First-principles data

| crystal | space group | case | functional | remark | result |
|---|---|---|---|---|---|
| triclinic BrCl3Cu2KTl | #1 | - | r2SCAN meta-GGA | - | hole effective mass (harmonic mean over directions) 1.803 m_0; highest zone-center phonon frequency of the computed cell 376.9 1/cm; formation energy referenced to the I222 phases of KTlCu2Cl4 and KTlCu2Br4 2.906 meV atom⁻¹ |
| tetragonal FLiSrTe | #129 | - | r2SCAN meta-GGA | doubtful | hole effective mass (harmonic mean over directions) 0.685 m_0 |
| orthorhombic Cu2SSe2Si | #36 | - | DFT (PBEsol) | - | hole effective mass (harmonic mean over directions) 0.617 m_0 |
| monoclinic AgAuBa2F2O4Sr2 | #12 | 4/4 superlattice | mBJ | - | hole effective mass (harmonic mean over directions) 2.173 m_0 |
| YTeF | Cmcm | - | r2SCAN meta-GGA | - | hole effective mass (harmonic mean over directions) 0.453 m_0; Hill shear modulus 25.21 GPa; VRH Young's modulus 64.75 GPa; highest zone-center phonon frequency of the computed cell 428.8 1/cm; isotropic Poisson ratio (VRH) 0.284; polycrystalline longitudinal sound velocity 3.994 km s⁻¹ |
| tetragonal As2CsMg4Sb | #123 | +2% (100) biaxial strain | r2SCAN meta-GGA | - | hole effective mass (harmonic mean over directions) 0.422 m_0; elastic strain energy 4.383 meV atom⁻¹; average of the two in-plane principal stresses (tension taken as positive) 1.202 GPa |
| monoclinic ordered Cd0.5Hg1.5GeTe4 | #5 | - | AM05 | - | hole effective mass (harmonic mean over directions) 0.198 m_0 |
| K2Cd2OSe2 | C2/m | - | DFT-LDA | - | hole effective mass (harmonic mean over directions) 0.473 m_0 |
| trigonal CrKO6Te | #149 | under 5 GPa pressure | r2SCAN meta-GGA | - | hole effective mass (harmonic mean over directions) 2.269 m_0; maximum site-projected spin moment 1.159 Bohr magnetons |
| LaH2I | R-3m | sheet, 1 layer | rVV10 | doubtful: two programs disagree under rVV10 | hole effective mass (harmonic mean over directions) 1.727 m_0 |
| orthorhombic Ag2F5Sc | #71 | - | DFT-LDA | - | hole effective mass (harmonic mean over directions) 2.732 m_0 |
| rhombohedral HgPb3STe3 | #160 | - | DFT (PBEsol) | - | hole effective mass (harmonic mean over directions) 0.236 m_0 |